| crystal | symmetry | functional | result | expt. |
|---|---|---|---|---|
| PtCu7 | Fm-3m | r²SCAN | energy above hull 0.0 meV/atom; cohesive energy 4.21 eV/atom; states at Fermi level 0.24 per eV per atom; unenhanced Sommerfeld coefficient 4.56 mJ/(mol K²); density 11.04 g/cm³; formation energy with spin-orbit coupling -0.085 eV/atom | - |
| CuP2 | Pna21 | r²SCAN | energy above hull 92 meV/atom; cohesive energy 3.63 eV/atom; states at Fermi level 0.34 per eV per atom; unenhanced Sommerfeld coefficient 2.43 mJ/(mol K²); density 3.91 g/cm³ | CuP2 (CuP2 type, P21/c): density = 4.2 g/cm³ (298 K) |